Calculated properties

Crystal	Symmetry	Theory	Result
TiCoRuGe	F-43m	r2SCAN	unit cell volume (Z = 4) 210.6 Å³; volume per atom 13.16 Å³
Ge2Sn4Se5Te	No. 156	N12	conventional cell volume 318.2 Å³; number of formula units Z 1
Sc3GaO	No. 15	MACE-MPA-0 (machine-learned potential)	unit cell volume 358.8 Å³; number of atoms in the cell 20; volume per atom 17.94 Å³
La6IrO12	No. 148	r2SCAN+rVV10	unit cell volume (hexagonal axes) 904.0 Å³; number of atoms in the cell 57; volume per atom 15.86 Å³
Mn6GaAgN2	No. 225	PET-OMat-S (machine-learned potential)	cell volume V 486.2 Å³; number of atoms in the cell 40; volume per atom 12.15 Å³
Hf2LiIn	No. 123	PET-OMat-S (machine-learned potential)	unit-cell volume (Z = 1) 80.01 Å³
CaHfS3	Pnma	r2SCAN+rVV10	volume of the conventional unit cell 432.0 Å³; number of formula units Z 4
ScSbSe	No. 139	PBEsol	cell volume (12 atoms) 268.7 Å³
In2Ga3N5	No. 160	PW91	cell volume V (hexagonal axes) 409.6 Å³; number of formula units Z 3
rock-salt ZnO	Fm-3m	r2SCAN	volume of the conventional unit cell (8 atoms) 77.72 Å³; volume per atom 9.715 Å³
CoNi4	No. 12	MACE-MPA-0 (machine-learned potential)	volume of the unit cell (Z = 2) 109.4 Å³
Ti2O3(SO4)	No. 22	r2SCAN+rVV10	unit cell volume 516.8 Å³; number of atoms in the cell 40
Li2WOF5	Cm	HSE06	unit cell volume (18 atoms) 193.8 Å³
Na2ScO6Cl	No. 148	HSE06	unit cell volume (hexagonal axes) 298.2 Å³; number of formula units Z 3; volume per atom 9.940 Å³
C26H40P2	No. 2	r2SCAN+rVV10	unit cell volume 582.8 Å³; number of formula units Z 1
HfOsPt2	No. 164	r2SCAN	unit cell volume (Z = 3) 189.1 Å³; volume per atom 15.76 Å³
IrZn5	No. 65	r2SCAN	conventional cell volume (Z = 2) 165.0 Å³; volume per atom 13.75 Å³
PdPtTe3	No. 166	r2SCAN+rVV10	volume of the conventional unit cell (hexagonal axes, Z = 6) 714.3 Å³
MnSb	P63/mmc	PBEsol	unit cell volume (Z = 2) 75.14 Å³; volume per atom 18.78 Å³
ordered Sn0.75Ge0.25O	No. 8	rev-vdW-DF2	volume of the unit cell 274.7 Å³; number of atoms in the cell 16
BaAuCuZn	R3m	TM	unit-cell volume (hexagonal axes) 280.6 Å³; number of formula units Z 3; volume per atom 23.39 Å³
Li2AgBi	No. 216	PET-OMAD-S (machine-learned potential)	unit cell volume 303.7 Å³; number of formula units Z 4
CdHg3SeTe3	P4/mmm	PET-OMat-S (machine-learned potential)	conventional cell volume 223.7 Å³; number of atoms in the cell 8
HfMnCo2H	No. 71	r2SCAN	cell volume V (10 atoms) 117.2 Å³